We ran r²SCAN+rVV10 with HSE06 band edges on Fm-3m CeO2(111) on R-3m RbErO2(0001) (remark: 4f levels left out) and found that its valence band offset ΔEv (positive if lower in RbErO2) is -2.01 eV and its conduction band offset ΔEc (positive if lower in RbErO2) is -3.63 eV.

We ran r²SCAN+U shifted to the HSE06 gap on SrCa2VF8 (space group P2/m) and found that its photon energy hν at the 1 per micron onset of direct absorption is 5.60 eV, its calculated excess of the optical onset over the energy gap is 2.00 eV, its photon energy hν at the 10 per micron onset of direct absorption is 9.27 eV, its α_direct at λ = 589 nm is 0.00 per μm and its theoretical maximum power conversion efficiency of a 0.5 μm thick solar cell from direct absorption is 0.0 %.

We ran r²SCAN on rhombohedral AlZnPS (space group R3m) and found that its electron-phonon contribution to the band gap temperature coefficient at 300 K (fixed lattice) is -0.48 meV/K, its constant-volume zero-point band-gap renormalisation is -124 meV and its electron-phonon renormalization of the band gap at 300 K (fixed lattice) is -216 meV.

When tetragonal SnPt2La2 (space group P4/mbm) is calculated with r²SCAN, the lanthanum 5d density of states at the Fermi energy per eV per lanthanum atom is 0.50, the lanthanum 4f density of states at the Fermi energy per eV per lanthanum atom is 0.071, the platinum 5d density of states at the Fermi energy per eV per platinum atom is 0.13, the tin 5s density of states at the Fermi energy per eV per tin atom is 0.032 and the tin 5p density of states at the Fermi energy per eV per tin atom is 0.44.

When monoclinic ordered Bi2Te2.5S0.5 (space group Cm) is calculated with HSE06, the calculated min. direct gap is 0.85 eV.

We ran LDA on monoclinic Al4CuRu (space group C2/m) (ε_[100] = +3%, uniaxial) and found that its calculated band gap is 0.00 eV.

When monoclinic LuNaSeS (space group P2/m) is calculated with N12 (remark: doubtful: it includes the strain energy of another functional's geometry), the excess enthalpy over a mechanical mixture of R-3m NaLuSe2 and R-3m NaLuS2 is 13.17 meV per atom.

We ran HSE06 on ScPt2Zn (space group P4/mmm) and found that its elastic constant C13 is 100.9 GPa, its elastic constant C33 is 333.1 GPa, its elastic constant C44 is 62.77 GPa and its Poisson's ratio (Voigt–Reuss–Hill average) is 0.346.